First-principles data

compound & space group & method & harmonic mean of the directional hole effective masses [m_0] \\
\hline
monoclinic Ba$_{2}$Zn$_{2}$PSbO & #8 & DFT-PBEsol & 0.232 \\